PET-OMat-S (machine-learned potential) gives Hf2MnNi2 (Immm) a conventional cell volume (10 atoms) of 154.0 Å³.
revPBE+D3(BJ) gives InLi3Se2 (Cmme) a conventional cell volume of 710.4 Å³ and a number of atoms in the cell of 24.
r²SCAN predicts that CsMnRuO6 (P-31m) has a conventional cell volume (18 atoms) of 294.3 Å³.
GGA-PBEsol gives AuAlN2 (R3m) a conventional cell volume (hexagonal axes) of 147.4 Å³ and a number of formula units Z of 3.
TM gives Al3NPAs (P3m1) a conventional cell volume (6 atoms) of 104.3 Å³ and a volume per atom of 17.38 Å³.
PET-MAD-S 1.6 (machine-learned potential) predicts that MgCd3Se2Te2 (Amm2) has a conventional cell volume of 502.9 Å³ and a number of atoms in the cell of 16.
PET-OMAD-S (machine-learned potential) predicts that LuLi4 (I4/m) has a conventional cell volume (10 atoms) of 213.3 Å³.
GGA-PBE predicts that Li2PbO2 (P-3m1) has a conventional cell volume (Z = 1) of 62.65 Å³.
GGA-PBE gives Pb2ZrSnO6 (Pmm2) a conventional cell volume of 148.7 Å³, a number of formula units Z of 1 and a volume per atom of 14.87 Å³.
MACE-MPA-0 (machine-learned potential) gives Li2MnO2 (Immm) (remark: not the ground state; doubtful: it relaxed to a cell whose proportions differ from the given one's by over 8%) a conventional cell volume (Z = 2) of 109.0 Å³.
GGA-PBE gives Li2AgPb (F-43m) a conventional cell volume of 309.3 Å³ and a number of atoms in the cell of 16.
PET-OMAD-S (machine-learned potential) predicts that Al4SbAs3 (P-43m) has a conventional cell volume of 195.1 Å³ and a number of formula units Z of 1.